Computed values

Q: What does DFT-PBEsol give for Fr2MoOI5 (#107) (-4.5% [110] uniaxial strain, lateral dimensions fixed) (remark: not the ground state; without LO-TO splitting)?
A: The top zone-centre optical mode is 957 cm-1.

Q: What does DFT-HSE06 give for ZrTaAg (P4/nmm) (remark: without LO-TO splitting)?
A: The top zone-centre optical mode is 195 cm-1.

Q: What does DFT-r2SCAN give for K3SbO3 (#198) (remark: without LO-TO splitting)?
A: The top zone-centre optical mode is 674 cm-1.

Q: What does DFT-HSE06 give for InGa3P3As (#38) (+0.5% strain applied along the [001] axis) (remark: without LO-TO splitting)?
A: The top zone-centre optical mode is 365 cm-1.

Task: estimate the DFT-r2SCAN result for BaPtGe3 (#107) (remark: without LO-TO splitting).
Answer: top zone-centre optical mode 204 cm-1

Task: estimate the DFT (LDA) result for ZnTiGa2 (#123) (remark: without LO-TO splitting).
Answer: top zone-centre optical mode 292 cm-1

Task: estimate the BEEF-vdW result for LaSeH (#187) (remark: without LO-TO splitting).
Answer: top zone-centre optical mode 965 cm-1

Q: What does DFT-r2SCAN give for MgGa2S2Te2 (#5) (remark: without LO-TO splitting)?
A: The top zone-centre optical mode is 326 cm-1.